Computed values

Imm2 Cu2SnTe3(101) on P42/mnm TaO2(100) by r2SCAN+rVV10 -> W_sep 0.42 J m-2, shortest nearest-neighbour distance across the interface 2.07 Å, contact potential difference -0.07 eV
CdGaON [Pca2₁, orthorhombic] by r²SCAN -> optical dielectric constant calculated with r2SCAN 5.70
Hf₆NS [R3̄, rhombohedral] by r²SCAN -> N quadrupolar coupling magnitude 0.110 MHz, position of the highest-frequency peak in the nitrogen NQR spectrum 0.082 MHz, main component Vzz of the EFG tensor at S -0.66 ×10²¹ V/m², EFG asymmetry (S) 0.00, S quadrupolar coupling magnitude 1.10 MHz, position of the highest-frequency peak in the sulfur NQR spectrum 0.552 MHz
BeZn3S4 [P-43m], +1.6% uniaxial strain along [001] by HSE -> theoretical VBM–CBM gap 4.0 eV
PrAu2Si2 [I4/mmm] by r²SCAN -> small-sphere absorption in water over the 400–700 nm range 13 μm²/μm³, small-sphere absorption in water over the 700–1350 nm range 6.1 μm²/μm³
diamond-cubic elemental silicon, migration of the Ga_Si–V_Si pair, q = 0, unpaired electrons: 1 by RPA+ on HSE06's orbitals (remark: HSE06's gap at that k-point is only 0.34 eV in one structure, and the RPA is unsure at small gaps; HSE06's own value at that k-point differs by 0.40 eV from that with the cell's usual sampling, so the defect's levels disperse or its state differs; The program warned of gap_may_close and lost_moment; this method missed its lab check) -> 3D migration barrier 1.38 eV
K₃Y₂ScO₆ [C2/m, monoclinic] by r²SCAN -> ΔE_hull 13 meV/atom, crystal binding energy relative to isolated atoms 5.66 eV per atom, crystal density 3.96 g/cm^3
FeNiPtCu [I-4m2] by r²SCAN -> main component Vzz of the EFG tensor at Fe -1.25 ×10²¹ V/m², EFG asymmetry (Fe) 0.00, main component Vzz of the EFG tensor at Ni 0.10 ×10²¹ V/m², EFG asymmetry (Ni) 0.00, Ni quadrupolar coupling magnitude 0.408 MHz, position of the highest-frequency peak in the nickel NQR spectrum 0.204 MHz
FeCrV₄O₁₂ [C2, monoclinic], at 300 K by r2SCAN+U -> upper cut-off frequency enclosing 50% of the integrated spectral thermal conductivity κ(ω) 56 cm-1, upper cut-off frequency enclosing 90% of the integrated spectral thermal conductivity κ(ω) 144 cm-1
Ni₂MnFe₃(PO₄)₆ [R3, rhombohedral] by r2SCAN+U -> nearest-neighbour bond length d(P–O) 1.51 Å, nearest-neighbour bond length d(Mn–O) 1.85 Å, nearest-neighbour bond length d(Fe–O) 1.89 Å, nearest-neighbour bond length d(Ni–O) 2.09 Å
monolayer W₀.₇₅Mo₀.₂₅Se₂ stacked on monolayer ZrS₂ by r2SCAN+rVV10 with HSE06 band edges -> CBM of the top layer relative to the bottom layer 1.34 eV
Cu₆ScO₈Cl [Fm3̄m, cubic] by r²SCAN -> bare plasma frequency ωpl 1.37 eV, √⟨v_F²⟩ 2.68 ×10⁵ m/s, bulk resistivity × electron mean free path 73.3 ×10⁻¹⁶ Ω m², current spin polarisation P 100 %
YMg3Pt12 [P4/mmm] by r²SCAN -> interband contribution to ε2 at 3 eV 13, interband contribution to ε2 at 5 eV 6.3
Ti4Ge2CO [P-3m1] by r²SCAN -> reflectivity at 450 nm 48 %, reflectivity at 550 nm 54 %, reflectivity at 633 nm 54 %, reflectivity at 650 nm 55 %
Ca2Au5Si [I4mm] by r²SCAN -> theoretical VBM–CBM gap 0.0 eV
CsNi(CN)₂Br [I4/mmm, tetragonal] by r²SCAN -> main component Vzz of the EFG tensor at Cs 7.60 ×10²¹ V/m², EFG asymmetry (Cs) 0.00, Cs quadrupolar coupling magnitude 0.630 MHz, position of the highest-frequency peak in the cesium NQR spectrum 0.135 MHz, main component Vzz of the EFG tensor at C -5.45 ×10²¹ V/m², EFG asymmetry (C) 0.08